DFT results

compound; symmetry; case; functional; remark; result
tetragonal MgAl₂SiN₄; I4̄2m; Mg-on-Al antisite defect, growth conditions most conducive to defect formation; r2SCAN with HSE06 band edges; further charges may be stable; E_form (EF at midgap) 0.89 eV
tetragonal AgCu₂SbSe₄; I4̄2m; hole carriers; r2SCAN with spin–orbit coupling; The undoped crystal's own electrons and holes change the coefficient by 10 μV/K or more up to 10²⁰ per cm³ at 300 K, up to 10²⁰ at 600 K and up to 10²¹ at 900 K, and the second set's often at heavier doping and lower temperature too. Those values, of which some even have their sign reversed, hang on the overlap, and on giving electrons and holes the same relaxation time. r2SCAN can close a real gap; "peak τ-scaled power factor σS²/τ at 300 K 12 ×10¹⁰ W/(m K² s); peak τ-scaled power factor σS²/τ at 600 K 39 ×10¹⁰ W/(m K² s); peak τ-scaled power factor σS²/τ at 900 K 57 ×10¹⁰ W/(m K² s)"